Compound & Symmetry & Theory & Result \\
\hline
Y$_3$Mg$_3$RhCuGa & P$\bar{6}$ & r²SCAN & energy above the convex hull 17 meV per atom; E$_{coh}$ per atom 3.78 eV per atom; DOS(E$_F$) 0.73 per eV per atom; Sommerfeld parameter γ from the bare DOS at E$_F$ 15.48 mJ/(mol K²); mass density 4.93 g/cm^3 \\
Co$_2$NbS$_3$ & P2$_1$/m & r²SCAN+rVV10 & energy above the convex hull 181 meV per atom; E$_{coh}$ per atom 5.00 eV per atom; DOS(E$_F$) 0.05 per eV per atom; Sommerfeld parameter γ from the bare DOS at E$_F$ 0.66 mJ/(mol K²); mass density 4.84 g/cm^3 \\
Ba2Zn2SnSi & P-6m2 & r²SCAN & energy above the convex hull 23 meV per atom; E$_{coh}$ per atom 3.02 eV per atom; DOS(E$_F$) 0.22 per eV per atom; Sommerfeld parameter γ from the bare DOS at E$_F$ 3.06 mJ/(mol K²); mass density 5.20 g/cm^3; ΔE$_f$ with SOC -0.530 eV per atom \\
Mn$_2$SiB$_2$ & Cmmm & r²SCAN & energy above the convex hull 77 meV per atom; E$_{coh}$ per atom 5.00 eV per atom; DOS(E$_F$) 0.17 per eV per atom; Sommerfeld parameter γ from the bare DOS at E$_F$ 1.95 mJ/(mol K²); mass density 5.83 g/cm^3 \\
Ce$_5$NpN$_6$ & C2/m & r²SCAN & energy above the convex hull 0.0 meV per atom; E$_{coh}$ per atom 6.10 eV per atom; DOS(E$_F$) 0.79 per eV per atom; Sommerfeld parameter γ from the bare DOS at E$_F$ 22.4 mJ/(mol K²); mass density 8.75 g/cm^3; ΔE$_f$ with SOC -1.686 eV per atom \\
Pt5Zn2Ga & Pbam & r²SCAN & energy above the convex hull 0.0 meV per atom; E$_{coh}$ per atom 4.84 eV per atom; DOS(E$_F$) 0.40 per eV per atom; Sommerfeld parameter γ from the bare DOS at E$_F$ 7.60 mJ/(mol K²); mass density 16.73 g/cm^3; ΔE$_f$ with SOC -0.528 eV per atom \\
Ca$_4$LaAg$_2$ & P2$_1$/m & r²SCAN & energy above the convex hull 87 meV per atom; E$_{coh}$ per atom 2.68 eV per atom; DOS(E$_F$) 0.83 per eV per atom; Sommerfeld parameter γ from the bare DOS at E$_F$ 13.72 mJ/(mol K²); mass density 3.70 g/cm^3 \\
FeTaTe2 & P21/c & r²SCAN+rVV10 & energy above the convex hull 48 meV per atom; E$_{coh}$ per atom 4.84 eV per atom; DOS(E$_F$) 0.21 per eV per atom; Sommerfeld parameter γ from the bare DOS at E$_F$ 2.04 mJ/(mol K²); mass density 8.68 g/cm^3; ΔE$_f$ with SOC -0.268 eV per atom \\
Mg$_5$RhPd$_4$ & P4/mmm & r²SCAN & energy above the convex hull 6 meV per atom; E$_{coh}$ per atom 3.73 eV per atom; DOS(E$_F$) 0.27 per eV per atom; Sommerfeld parameter γ from the bare DOS at E$_F$ 6.3 mJ/(mol K²); mass density 6.98 g/cm^3 \\
Sr3Rh4Sb4 & I-43m & r²SCAN & energy above the convex hull 45 meV per atom; E$_{coh}$ per atom 4.18 eV per atom; DOS(E$_F$) 0.46 per eV per atom; Sommerfeld parameter γ from the bare DOS at E$_F$ 12.0 mJ/(mol K²); mass density 7.20 g/cm^3; ΔE$_f$ with SOC -0.786 eV per atom \\
Ta3V2Mo3 & Immm & r²SCAN & energy above the convex hull 51 meV per atom; E$_{coh}$ per atom 6.40 eV per atom; DOS(E$_F$) 0.79 per eV per atom; Sommerfeld parameter γ from the bare DOS at E$_F$ 14.88 mJ/(mol K²); mass density 12.19 g/cm^3; ΔE$_f$ with SOC -0.144 eV per atom \\
TiCrPd14 & P4/mmm & r²SCAN & energy above the convex hull 17 meV per atom; E$_{coh}$ per atom 4.32 eV per atom; DOS(E$_F$) 1.12 per eV per atom; Sommerfeld parameter γ from the bare DOS at E$_F$ 42.2 mJ/(mol K²); mass density 11.12 g/cm^3 \\
YbAuGaAl2 & No. 107 & r²SCAN & energy above the convex hull 0.0 meV per atom; E$_{coh}$ per atom 3.75 eV per atom; DOS(E$_F$) 0.50 per eV per atom; Sommerfeld parameter γ from the bare DOS at E$_F$ 5.95 mJ/(mol K²); mass density 8.51 g/cm^3; ΔE$_f$ with SOC -0.676 eV per atom \\
CaGa$_2$ & Imma & r²SCAN & energy above the convex hull 22 meV per atom; E$_{coh}$ per atom 3.17 eV per atom; DOS(E$_F$) 0.26 per eV per atom; Sommerfeld parameter γ from the bare DOS at E$_F$ 1.80 mJ/(mol K²); mass density 4.74 g/cm^3 \\
Ru$_2$Rh$_2$Pt & P$\bar{3}$m1 & r²SCAN & energy above the convex hull 0.0 meV per atom; E$_{coh}$ per atom 5.86 eV per atom; DOS(E$_F$) 0.95 per eV per atom; Sommerfeld parameter γ from the bare DOS at E$_F$ 11.25 mJ/(mol K²); mass density 14.34 g/cm^3; ΔE$_f$ with SOC -0.031 eV per atom \\
MgZrNi$_2$ & Fm$\bar{3}$m & r²SCAN & energy above the convex hull 39 meV per atom; E$_{coh}$ per atom 4.48 eV per atom; DOS(E$_F$) 0.57 per eV per atom; Sommerfeld parameter γ from the bare DOS at E$_F$ 5.40 mJ/(mol K²); mass density 6.46 g/cm^3 \\